Simulation summary

Calculations on titanium at the aluminum position (Ti(Al)) in delafossite CuAlO₂ [R-3m, No. 166] (1 in every 16 substituted) with DFT-HSE06 yield a calculated E_LUMO − E_HOMO of 2.304 eV, a total spin magnetic moment of the cell of 1 μB and a max. atomic spin moment m_s of 0.757 μB.
With DFT-HSE06, we obtain for ordered InP₀.₂₅As₀.₂₅Sb₀.₅ [P3m1, No. 156] a calculated E_LUMO − E_HOMO of 0.083 eV.
With DFT-PBEsol, we obtain for a neutral magnesium-site vacancy (V(Mg)) (site 2 of 2) in Mg₂Hg₅Te₇ [Cm, No. 8] (42-atom host supercell) a calculated E_LUMO − E_HOMO of 0.000 eV.
With DFT-PBEsol, we obtain for sodium at the calcium position (Na(Ca)) in cubic antiperovskite Ca₃GeO [Pm-3m, No. 221] (1 in every 24 substituted) a calculated E_LUMO − E_HOMO of 0.000 eV.
Calculations on a neutral ruthenium-site vacancy (V(Ru)) in Nb₂RuSi₂ [C2/m, No. 12] (30-atom host supercell) with AM05 yield a calculated E_LUMO − E_HOMO of 0.000 eV.
Calculations on ruthenium at the antimony position (Ru(Sb)) (site 2 of 2) in GeSb₂Te₄ [R3m, No. 160] (1 in every 8 substituted) with DFT (LDA) yield a calculated E_LUMO − E_HOMO of 0.000 eV.